First-principles data

With r²SCAN, we obtain for AcFeN2 in P3121 a per-atom electron population of the occupied N(2p) states of 4.1 and a band center ε_2p − E_VBM of occupied N states of -2.90 eV.

With r²SCAN, we obtain for La₂NiAuN in P4/mmm a per-atom electron population of the occupied Au(5d) states of 9.5, an occupied Au 5d band centre relative to EF of -5.09 eV, a per-atom electron population of the occupied N(2p) states of 4.1 and an occupied N 2p band centre relative to EF of -4.10 eV.

With r²SCAN, we obtain for Mn₂Pt₈Zn in C2/m a per-atom electron population of the occupied Mn(3d) states of 5.5, an occupied Mn 3d band centre relative to EF of -3.13 eV, a per-atom electron population of the occupied Pt(5d) states of 9.1, an occupied Pt 5d band centre relative to EF of -3.41 eV, a per-atom electron population of the occupied Zn(3d) states of 10 and an occupied Zn 3d band centre relative to EF of -7.31 eV.

Calculations on LaYAl₄ in F4̄3m with r²SCAN yield a per-atom electron population of the occupied Al(3p) states of 2.2 and an occupied Al 3p band centre relative to EF of -2.99 eV.

Calculations on SrBi₂Se₄ in Cmcm with r2SCAN+rVV10 yield a per-atom electron population of the occupied Bi(6s) states of 2.0, a band center ε_6s − E_VBM of occupied Bi states of -10.18 eV, a per-atom electron population of the occupied Bi(6p) states of 2.3, a per-atom electron population of the occupied Se(4p) states of 4.8 and a band center ε_4p − E_VBM of occupied Se states of -1.92 eV.

Calculations on Sc₄Ga₂O in I4/mmm with r²SCAN yield a per-atom electron population of the occupied Sc(3d) states of 1.7, an occupied Sc 3d band centre relative to EF of -2.20 eV, a per-atom electron population of the occupied Ga(4s) states of 1.3, an occupied Ga 4s band centre relative to EF of -6.44 eV, a per-atom electron population of the occupied Ga(4p) states of 2.8 and an occupied Ga 4p band centre relative to EF of -1.77 eV.

With r²SCAN, we obtain for La₃Au₃Zn₈ in C2/m a per-atom electron population of the occupied La(5d) states of 2.8, an occupied La 5d band centre relative to EF of -2.38 eV, a per-atom electron population of the occupied La(4f) states of 0.2, an occupied La 4f band centre relative to EF of -1.69 eV, a per-atom electron population of the occupied Au(5d) states of 9.7 and an occupied Au 5d band centre relative to EF of -4.96 eV.

Calculations on Ca3Pd6In2 in Im-3m with r²SCAN yield a per-atom electron population of the occupied Pd(4d) states of 9.5, an occupied Pd 4d band centre relative to EF of -2.86 eV, a per-atom electron population of the occupied In(5s) states of 1.4, an occupied In 5s band centre relative to EF of -5.81 eV, a per-atom electron population of the occupied In(5p) states of 2.2 and an occupied In 5p band centre relative to EF of -3.00 eV.

Calculations on LaInO3 in R-3c with r²SCAN yield a per-atom electron population of the occupied La(5d) states of 1.2, a band center ε_5d − E_VBM of occupied La states of -2.14 eV, a per-atom electron population of the occupied La(4f) states of 0.2, a band center ε_4f − E_VBM of occupied La states of -1.45 eV, a per-atom electron population of the occupied In(5s) states of 0.5 and a band center ε_5s − E_VBM of occupied In states of -4.84 eV.

Calculations on Fr2YbI4 in I4/mmm with r2SCAN+rVV10 yield a per-atom electron population of the occupied Yb(5d) states of 1.6, a per-atom electron population of the occupied Yb(4f) states of 14, a band center ε_4f − E_VBM of occupied Yb states of -0.07 eV, a per-atom electron population of the occupied I(5p) states of 5.5 and a band center ε_5p − E_VBM of occupied I states of -4.15 eV.

With r²SCAN, we obtain for Ti₅FeNi₄ in P4/mmm a per-atom electron population of the occupied Ti(3d) states of 2.9, an occupied Ti 3d band centre relative to EF of -2.24 eV, a per-atom electron population of the occupied Fe(3d) states of 6.9, an occupied Fe 3d band centre relative to EF of -2.07 eV, a per-atom electron population of the occupied Ni(3d) states of 8.8 and an occupied Ni 3d band centre relative to EF of -2.46 eV.

With r²SCAN, we obtain for TaGa₂ in I4₁/amd a per-atom electron population of the occupied Ta(5d) states of 4.2, an occupied Ta 5d band centre relative to EF of -2.83 eV, a per-atom electron population of the occupied Ga(4s) states of 1.0, an occupied Ga 4s band centre relative to EF of -7.43 eV, a per-atom electron population of the occupied Ga(4p) states of 2.1 and an occupied Ga 4p band centre relative to EF of -4.43 eV.

Calculations on Ni₅Pt in Amm2 with r²SCAN yield a per-atom electron population of the occupied Ni(3d) states of 8.8, an occupied Ni 3d band centre relative to EF of -2.20 eV, a per-atom electron population of the occupied Pt(5d) states of 9.0 and an occupied Pt 5d band centre relative to EF of -4.20 eV.

Calculations on BaIr3Si7 in R-3c with r²SCAN yield a per-atom electron population of the occupied Ba(5p) states of 5.9, an occupied Ba 5p band centre relative to EF of -12.37 eV, a per-atom electron population of the occupied Ir(5d) states of 8.1, an occupied Ir 5d band centre relative to EF of -3.48 eV, a per-atom electron population of the occupied Si(3p) states of 2.7 and an occupied Si 3p band centre relative to EF of -4.43 eV.

Calculations on HfTiSbP in P3̄m1 with r²SCAN yield a per-atom electron population of the occupied Sb(5p) states of 3.6, an occupied Sb 5p band centre relative to EF of -3.12 eV, a per-atom electron population of the occupied P(3p) states of 3.8 and an occupied P 3p band centre relative to EF of -4.28 eV.

With r2SCAN+U, we obtain for Pb₂CoTeO₆ in R3̄ a per-atom electron population of the occupied Pb(6s) states of 1.9, a band center ε_6s − E_VBM of occupied Pb states of -5.56 eV, a per-atom electron population of the occupied Pb(6p) states of 0.9, a band center ε_6p − E_VBM of occupied Pb states of -3.36 eV, a per-atom electron population of the occupied Co(3d) states of 7.1 and a band center ε_3d − E_VBM of occupied Co states of -2.71 eV.